compound & space group & method & result \\
\hline
LiRaYS3 & Cmcm & r²SCAN & cell volume 589.9 Å³; number of atoms in the cell 24 \\
hexagonal O$_4$RbSc$_{15}$ & P$\bar{6}$m2 & r²SCAN & unit-cell volume (20 atoms) 398.6 Å³ \\
orthorhombic B$_2$InN$_3$ & Fmm2 & rev-vdW-DF2 & unit cell volume (Z = 4) 294.4 Å³ \\
monoclinic CHfNTi & C2/m & r²SCAN & volume of the conventional unit cell (Z = 4) 175.3 Å³ \\
CsRb2InBrCl3 & Pm & PET-OMat-S (machine-learned potential) & volume of the unit cell 318.4 Å³; number of formula units Z 1 \\
cubic Ge$_2$HfO$_6$Sr & F$\bar{4}$3m & LDA & unit cell volume 469.5 Å³; number of atoms in the cell 40; volume per atom 11.74 Å³ \\
orthorhombic BaLu$_2$S$_4$ & Pnma & r²SCAN & unit-cell volume (Z = 4) 689.1 Å³ \\
MgHfIr2 & Fm-3m & HSE06 & unit-cell volume 254.2 Å³; number of formula units Z 4 \\